Computed values

| formula | space group | method | remark | result |
|---|---|---|---|---|
| Mg5HfIr6 | Cmmm | r2SCAN | - | Drude plasma energy ħΩ_p 6.69 eV; √⟨v_F²⟩ 8.48 ×10⁵ m/s; product of resistivity and mean free path 9.70 ×10⁻¹⁶ Ω m²; minimum plasma frequency 6.44 eV; highest plasma frequency ωp in any direction 6.98 eV; resistivity–mean free path product along the best axis 9.00 ×10⁻¹⁶ Ω m² |
| amorphous Ag21Te79 | - | r2SCAN+rVV10 | a learned potential made the glass; its conductivities tend to be high | Cahill-Watson-Pohl minimum thermal conductivity at T = 300 K 0.28 W/(m·K); Cahill–Pohl κ_min in the high-temperature limit 0.28 W/(m·K); longitudinal speed of sound 2.51 km/s; shear wave velocity 1.27 km/s |